DFT results

## SrLa3Cr4O12(0 0 1) (Cm), top layer O, then Cr2O2, O and La2O2
r2SCAN results
workfunction: 4.8 eV

## Ir2TiAl4 (R-3m)
r2SCAN results
frequency of the lowest Γ-point optical mode (negative values denote imaginary frequencies): 88.77 cm-1

## ordered Ni3Sb0.8As0.2 (P4/mmm)
r2SCAN results
Ni 3d PDOS at EF (states/eV/Ni atom): 0.94
Sb 5s PDOS at EF (states/eV/Sb atom): 0.030
Sb 5p PDOS at EF (states/eV/Sb atom): 0.52
As 4s PDOS at EF (states/eV/As atom): 0.049
As 4p PDOS at EF (states/eV/As atom): 0.53

## amorphous Co63Zr14Ta12Fe11
r2SCAN results
remark: a learned potential made the glass; some cells are partly ordered
density ρ: 9.69 g/cm³

## CsRbPdSe2 (Imm2)
HSE06 results
a-axis lattice constant: 3.834 Å
unit-cell edge length b: 7.818 Å
c-axis length: 10.49 Å
density ρ: 5.100 g/cm³
average nearest-neighbor distance: 2.936 Å
minimum distance between any two atoms: 2.501 Å

## Ba2CaPd3O6 (Fmmm), O monovacancy, 32p position, fractional coordinates 0.19, 0.12, 0.4, optimal growth conditions for forming the defect
r2SCAN with HSE06 band edges results
remark: further charges may be stable
formation energy for EF in the middle of the band gap: 1.65 eV

## Fe5Al4 (I4/mmm)
r2SCAN results
G: 61.0 GPa
Young's modulus of elasticity: 159 GPa
Poisson's ratio: 0.31
density ρ: 5.53 g/cm³
bulk modulus (K): 137 GPa
elastic anisotropy index Aᵁ: 6.6

## Sr8AuP5 (I-4)
r2SCAN+rVV10 results
K0: 42 GPa

## La3NiRh2InSn2 (Amm2)
r2SCAN results
E_f: -0.8 eV per atom

## Al3CrS6 (R3)
r2SCAN results
largest magnetic moment from the spin density integrated over an atomic sphere: 2.71 Bohr magnetons

## Nb3Zn2N (P4132)
r2SCAN results
K0: 204 GPa

## TlCuZrTe2Se (Cmcm)
r2SCAN+rVV10 results
thallium 6s occupation number per atom: 1.9
thallium 6s band centre (filled states only, valence band top at zero): -5.37 eV
thallium 6p occupation number per atom: 1.1
copper 3d occupation number per atom: 9.7
copper 3d band centre (filled states only, valence band top at zero): -2.76 eV
zirconium 4d occupation number per atom: 2.9

## GdHO (F-43m)
r2SCAN results
K0: 128 GPa

## DyHoTm2N4 (P2/m)
r2SCAN shifted to the HSE06 gap results
long-wavelength limit of the optical refractive index n∞: 3.01
electronic contribution to the dielectric constant: 9.05
real refractive index (589 nm): 2.97
long-wavelength Δn: 0.003
Δn at 589 nm: 0.006
direct absorption onset at α = 1 μm⁻¹: 1.31 eV

## Ba5Sr2Au4 (C2/m)
r2SCAN results
density of states at the Fermi level: 0.72 per eV per atom

## RhBi2 (P-1), (100) surface
RPA, on RPBE's structures results
E_ads^RPA(OH): 0.99 eV
ΔE_O* (RPA): 2.04 eV
adsorption energy difference (O minus OH) in the random phase approximation: 1.05 eV